{"formula": "ScNb2B4", "sg": "Immm", "xc": "r2SCAN meta-GGA", "L* value": 74, "a*": 1, "CIELAB b*": -1, "C*": 2}
{"formula": "orthorhombic ordered Hf0.5Zr0.5Ge", "sg": "Pmc21", "xc": "r2SCAN meta-GGA", "L* value": 75, "a*": 2, "CIELAB b*": 4, "C*": 4}